{"compound": "CuAu-I ordered InGaAs2", "space_group": "P-4m2", "system": "Zn on Ga's site next to a vacancy of Ga, an ordered alloy", "method": "hybrid DFT (HSE06)", "remark": "Zn_Ga–v_Ga(-2) is lower with its parts further apart; the host may rearrange around Zn_Ga–v_Ga(-2); Zn_Ga–v_Ga can rearrange into a lower defect", "total magnetic moment in charge state -2 [μB]": 0}
{"compound": "3C-SiC", "space_group": "F-43m, cubic", "system": "N_C-C_Si", "method": "hybrid DFT (HSE06)", "total magnetic moment in charge state +1 [μB]": 0, "total magnetic moment in charge state 0 [μB]": 1}
{"compound": "α-quartz SiO2", "space_group": "P3_221, trigonal", "system": "Cu_i-Mg_Si", "method": "hybrid DFT (HSE06)", "remark": "Mg_Si–Cu_i(+1) can rearrange into a lower defect; Mg_Si–Cu_i can rearrange into a lower defect; another spin is within 0.1 eV", "total magnetic moment in charge state +1 [μB]": 2}
{"compound": "α-quartz GeO2", "space_group": "P3121", "system": "Al on Ge's site next to Hf on Ge's site", "method": "hybrid DFT (HSE06)", "remark": "the host may rearrange around Al_Ge–Hf_Ge(+1)", "total magnetic moment in charge state +1 [μB]": 2}
{"compound": "alpha-Al2O3", "space_group": "R-3c", "system": "vacancy of Al next to a vacancy of O", "method": "hybrid DFT (HSE06)", "total magnetic moment in charge state +1 [μB]": 2}
{"compound": "monoclinic ZrO2", "space_group": "P2_1/c, monoclinic", "system": "Vac_O-Cl_O", "method": "hybrid DFT (HSE06)", "remark": "Cl_O–v_O(+5) may not be converged", "total magnetic moment in charge state +5 [μB]": 0}
{"compound": "HfSiO4", "space_group": "I4_1/amd, tetragonal", "system": "N_O-B_Si", "method": "hybrid DFT (HSE06)", "total magnetic moment in charge state +3 [μB]": 1, "total magnetic moment in charge state -1 [μB]": 1, "total magnetic moment in charge state -2 [μB]": 0}
{"compound": "A-type La2O3", "system": "Si_La-F_O", "method": "hybrid DFT (HSE06)", "total magnetic moment in charge state 0 [μB]": 0}